First-principles data

1. LaBiO4 in No. 14, p-type carriers: r2SCAN + spin-orbit coupling (remark: The undoped crystal's own electrons and holes change the coefficient by 10 μV/K or more up to 10¹⁸ per cm³ at 900 K, and the second set's often at heavier doping and lower temperature too. Those values hang on the gap, and on giving electrons and holes the same relaxation time. r2SCAN usually makes a gap too narrow. HSE06 gives these bands a gap of 2.23 eV) (S²σ/τ)_max at T = 300 K 7.5 ×10¹⁰ W/(m K² s), (S²σ/τ)_max at T = 600 K 10 ×10¹⁰ W/(m K² s), (S²σ/τ)_max at T = 900 K 11 ×10¹⁰ W/(m K² s)
2. ScHf3Zr4N8 in R-3m: r2SCAN closest Hf–N contact distance 2.24 Å, closest Sc–N contact distance 2.25 Å, closest Zr–N contact distance 2.30 Å
3. HfMo2Se5Te in No. 8: rVV10 lowest optical phonon frequency at Γ (imaginary shown as negative) 51.46 1/cm
4. Mg5Ag3 in No. 65: PBEsol density of states within about 0.2 eV of the Fermi energy 0.281 states/eV per atom
5. TlBrCl4 in No. 15: r2SCAN+rVV10 in-plane electron effective mass 1.5 mₑ, density-of-states mass of conduction electrons 1.3 mₑ, conduction band effective density of states Nc at 300 K 3.7e+19 cm^-3, energy offset of the second conduction band from the first 0.35 eV, hole effective mass 3.5 mₑ, hole eff. mass (in-plane) 2.4 mₑ
6. a-Al0.5Si0.5O0.91N0.56: r2SCAN+rVV10 (remark: a learned potential made the glass) ⟨Z*⟩ of Al 2.78 e, ⟨Z*⟩ of N -2.21 e, ⟨Z*⟩ of O -1.90 e, ⟨Z*⟩ of Si 3.16 e
7. La2IrSi3 in No. 191: r2SCAN number of electrons in occupied 3p states per Si atom 2.9, occupied Si 3p band centre relative to EF -3.24 eV
8. HfTaAl6 in No. 123, spin-orbit: if heavy: the bands' velocities (r2SCAN, with PBEsol's spin-orbit correction) plasma energy ħω_p (r2SCAN) 3.08 eV
9. Y2O3(110) on a GaP(110) substrate: r2SCAN+rVV10 with HSE06 band edges valence band offset ΔEv (positive if lower in GaP) -2.94 eV, conduction band offset ΔEc (positive if lower in GaP) 0.52 eV
10. Sc2Pt4GaSi3 in P-4m2: r2SCAN bare plasma frequency ωpl 4.10 eV, Fermi-surface rms average of vF 4.70 ×10⁵ m/s, product of resistivity and mean free path 14.9 ×10⁻¹⁶ Ω m², minimum plasma energy ħω_p 4.10 eV, maximum Drude plasma frequency 4.12 eV, ρ × λ (best axis) 14.3 ×10⁻¹⁶ Ω m²
11. Zn2Sn2Sb3As in No. 5, p-type carriers: HSE06 + spin-orbit coupling maximum power factor per unit relaxation time (PF/τ) for Seebeck magnitudes ≥ 100 μV/K at 300 K 3.6 ×10¹⁰ W/(m K² s), maximum power factor per unit relaxation time (PF/τ) for Seebeck magnitudes ≥ 100 μV/K at 600 K 14 ×10¹⁰ W/(m K² s), maximum power factor per unit relaxation time (PF/τ) for Seebeck magnitudes ≥ 100 μV/K at 900 K 31 ×10¹⁰ W/(m K² s)
12. Sr3In5 in Cmcm: r2SCAN real part of the dielectric constant at a wavelength of 633 nm 0.44, imaginary part of the dielectric function at 633 nm 24
13. interface between Ga and SiGe(110): r2SCAN with HSE06 band edges n-type barrier height 0.851 eV, p-type barrier height 0.184 eV
14. Lu5Pd2Sb in I4/mcm: r2SCAN calculated band gap in the presence of spin-orbit coupling 0.00 eV
15. BiMgTaO5 in Pbca: r2SCAN average partial charge on bismuth by Bader partitioning 1.94 e, average partial charge on magnesium by Bader partitioning 1.77 e, average partial charge on tantalum by Bader partitioning 3.00 e, average partial charge on oxygen by Bader partitioning -1.34 e
16. YAgTeSe in No. 35: r2SCAN+rVV10 energy separation ΔE to the next valence band 0.39 eV
17. C19H10O3 in No. 2: r2SCAN+rVV10 average partial charge on carbon by Bader partitioning 0.15 e, average partial charge on hydrogen by Bader partitioning 0.08 e, average partial charge on oxygen by Bader partitioning -1.18 e
18. Ba2AgGa3Ge4 in P-4m2: r2SCAN bare plasma frequency ωpl 4.42 eV, Fermi-surface rms average of vF 7.01 ×10⁵ m/s, product of resistivity and mean free path 21.4 ×10⁻¹⁶ Ω m², minimum plasma energy ħω_p 1.42 eV, maximum Drude plasma frequency 5.32 eV, ρ × λ (best axis) 15.2 ×10⁻¹⁶ Ω m²
19. SrPdCu2Ga in No. 44: r2SCAN lightness in the CIE L*a*b* color space 83, redness (a*) 2, b* value 7, colour coordinate C* (CIELAB) 7
20. TmNiC2 in No. 38, Ni–Tm exchange defect, charge: 0: r2SCAN defect formation energy E_form of a closely spaced antisite pair 6.97 eV
21. anticotunnite Mg2Si: r2SCAN unscreened plasma energy of the conduction electrons 2.24 eV, lowest bare plasma energy over all polarisations 1.89 eV, lowest plasmon energy 13.92 eV, solar energy absorption of an opaque layer 47 %, light transmittance τv of a 10 nm layer 13 %, width of the photon-energy range with hyperbolic dispersion 0.00 eV
22. PtTe2 on GeSe: HSE06 with r2SCAN's spin-orbit shift calculated bandgap of GeSe 1.82 eV, calculated bandgap of PtTe2 0.646 eV
23. K2HgCdBr6 in No. 146: r2SCAN+rVV10 mean Bader basin volume V_Bader of K 23.4 Å3, mean Bader basin volume V_Bader of Hg 21.0 Å3, mean Bader basin volume V_Bader of Cd 17.0 Å3, mean Bader basin volume V_Bader of Br 38.5 Å3
24. Zr3NiO in No. 63, (001) surface plane, terminated by a half layer of O over Zr: r2SCAN E_surf 1.9 J m-2
25. YRh4In in F-43m: r2SCAN bare plasma frequency ωpl 3.63 eV, Fermi-surface rms average of vF 2.81 ×10⁵ m/s, product of resistivity and mean free path 12.0 ×10⁻¹⁶ Ω m²
26. Ag2FeCuSb2O8 in No. 81: PET-OMat-S (machine-learned potential) (remark: doubtful: it relaxed to a cell whose proportions differ from the given one's by over 8%) shear modulus (VRH average) 11.00 GPa, VRH Young's modulus 30.41 GPa, elastic stiffness c11 107.2 GPa, elastic stiffness c12 69.82 GPa, elastic stiffness c13 38.71 GPa, elastic stiffness c33 28.81 GPa
27. RhPd8 in No. 139: r2SCAN magnetization 0.41 T, spin polarization ratio at the Fermi level -76 %
28. Y5AgS8 in No. 82: r2SCAN Froehlich coupling parameter of the electron polaron 1.92, polaron binding energy E_pol (electron) 67 meV, electron polaron effective mass 1.6 mₑ, dimensionless Fröhlich hole–phonon coupling constant 2.31, hole polaron stabilization energy 82 meV, m* (hole polaron) 2.4 mₑ
29. RbKSiSe3 in No. 12: r2SCAN+rVV10 calculated minimum direct band gap 2.44 eV
30. baddeleyite-type HfO2, [001]–[010] shear strain: +2.25%: r2SCAN mean nearest-neighbour distance 2.073 Å, shortest center-to-vertex distance in the O coordination polyhedron 2.037 Å, maximum first-shell O–neighbour separation r_max 2.271 Å
31. HfZr4C4P in No. 139: SCAN+rVV10 (remark: doubtful: it includes the strain energy of another functional's geometry) E_f -1.0 eV atom⁻¹
32. Hf2ZrPd4Sb4 in No. 121, T = 300 K: r2SCAN lattice thermal conductivity along the a axis within a single 100 nm grain 3.9 W/m-K, κL along b in a single 100 nm grain 3.9 W/m-K, lattice thermal conductivity κL of an individual 100 nm crystallite along the c axis 3.2 W/m-K